First-principles data

Q: What does DFT (r2SCAN) give for ScZrIr2 (111) [P4/mmm]?
A: The work function is 4.0 eV.

Task: estimate the r²SCAN+SOC result for holes in Sr2ZnSbP [P2_1/m] (remark: The undoped crystal's own electrons and holes change the coefficient by 10 μV/K or more up to 10¹⁸ per cm³ at 900 K, and the second set's often at heavier doping and lower temperature too. Those values hang on the gap, and on giving electrons and holes the same relaxation time. r2SCAN usually makes a gap too narrow. HSE06 gives these bands a gap of 0.97 eV).
Answer: Seebeck coefficient at 300 K (doping 1e+18 per cm³) 356 μV/K, Seebeck coefficient at 300 K (doping 1e+19 per cm³) 172 μV/K and Seebeck coefficient at 300 K (doping 1e+20 per cm³) 54 μV/K

Q: What does DFT (r2SCAN) give for Zr2TiNiPd3As4 [Pm]?
A: The electrons per atom (filled shells, Pd 4d) is 9.2, the band centre from the Fermi level (filled shells, Pd 4d) is -3.89 eV, the electrons per atom (filled shells, As 4s) is 1.6, the band centre from the Fermi level (filled shells, As 4s) is -12.04 eV, the electrons per atom (filled shells, As 4p) is 3.8 and the band centre from the Fermi level (filled shells, As 4p) is -4.13 eV.

Q: What does r²SCAN and HSE06 give for FeGa2Se4 [I-4]?
A: The electronic permittivity is 6.64, the refractive index is 2.58, the reflectance below the gap is 0.194 and the electronic polarisability is 26.7 Å³ per formula unit.

Q: What does r²SCAN+rVV10 give for Fr5RbH6 [C2/m]?
A: The mean electron effective mass is 0.41 m_e.

Task: estimate the DFT (r2SCAN) result for CaMnZnH6 [P6_3/mmc].
Answer: energy above hull 69 meV/atom, cohesive energy 2.52 eV/atom and density 3.58 g/cm³

Q: What does DFT (r2SCAN) give for Hf2Nb2C3 [C2/m]?
A: The mean Bader basin volume (Hf) is 12.6 Å³, the mean Bader basin volume (Nb) is 15.2 Å³ and the mean Bader basin volume (C) is 12.8 Å³.

Q: What does r²SCAN+rVV10 give for SbS2 [P2_1]?
A: The elastic constant (C11) is 42.2 GPa, the elastic constant (C12) is 8.5 GPa, the elastic constant (C13) is 7.6 GPa, the elastic constant (C22) is 50.4 GPa, the elastic constant (C23) is 8.7 GPa and the elastic constant (C33) is 36.9 GPa.

Task: estimate the r²SCAN shifted to the HSE06 gap+SOC result for Fr2PtH4 [I4/mmm].
Answer: refractive index at 589 nm (across c) 1.89 and refractive index at 589 nm (along c) 1.92

Q: What does DFT (r2SCAN) give for Mg2ScTaN4 [P2/m] (remark: has imaginary modes)?
A: The electronic permittivity is 7.92, the refractive index is 2.82, the birefringence is 0.505, the reflectance below the gap is 0.226, the electronic polarisability is 14.2 Å³ per formula unit and the highest polar longitudinal frequency is 709 cm-1.

Q: What does DFT (r2SCAN) give for Ba2RhZn4 [I4/mmm]?
A: The elastic constant (C11) is 96.9 GPa, the elastic constant (C12) is 19.2 GPa, the elastic constant (C13) is 14.4 GPa, the elastic constant (C33) is 63.1 GPa, the elastic constant (C44) is 5.0 GPa and the elastic constant (C66) is 14.5 GPa.

Q: What does DFT (r2SCAN) give for CaFe2Si2 [I4/mmm]?
A: The field gradient Vzz (Si) is 1.84 ×10²¹ V/m² and the field gradient's asymmetry (Si) is 0.03.

Task: estimate the DD-RSH-CAM result for the point defect Nb_Ti in Ruddlesden–Popper Sr3Ti2O7.
Answer: zero phonon line (hole capture at charge 0) 4.18 eV, mean phonon energy (hole capture at charge 0) 94 meV and emission peak if radiative (hole capture at charge 0) 3.48 eV

Task: estimate the DFT (r2SCAN) result for TaAuCuZn [F-43m].
Answer: volume 15 Å³/atom

Q: What does hybrid DFT (HSE06) give for Ba2InO3Cl [P4/nmm]?
A: The calculated band gap is 3.4 eV.

Q: What does r²SCAN+rVV10 give for amorphous 71.3SnO2-14.9Ga2O3-13.8WO3 (mol%) (remark: a learned potential made the glass)?
A: The density is 6.22 g/cm³.